Calculated properties

With PET-MAD, harmonic, on a structure that the potential relaxed and DFT didn't, we obtain for CaScCF (No. 59) a minimum optical mode frequency at Γ from a machine-learning force field (MLFF, imaginary modes negative) of 129 cm^-1, a maximum phonon frequency at Γ from a machine-learned interatomic potential (no NAC) of 527 cm^-1, a lowest phonon frequency at cell-doubling wavevectors from a machine-learning potential (negative if imaginary) of 73 cm^-1, a frequency of the most unstable phonon mode with a machine-learned interatomic potential (negative, or 0 if all modes are stable) of 0 cm^-1, a phonon ω_max (MLIP) of 611 cm^-1 and a mean phonon frequency ⟨ω⟩ (MLIP) of 285 cm^-1.
With a learned potential, harmonic, on a structure that the potential relaxed and DFT didn't, we obtain for BaCo2N2 (No. 140) a minimum optical mode frequency at Γ from a machine-learning force field (MLFF, imaginary modes negative) of 67 cm^-1, a maximum phonon frequency at Γ from a machine-learned interatomic potential (no NAC) of 906 cm^-1, a lowest phonon frequency at cell-doubling wavevectors from a machine-learning potential (negative if imaginary) of 37 cm^-1, a frequency of the most unstable phonon mode with a machine-learned interatomic potential (negative, or 0 if all modes are stable) of 0 cm^-1, a phonon ω_max (MLIP) of 906 cm^-1 and a mean phonon frequency ⟨ω⟩ (MLIP) of 319 cm^-1.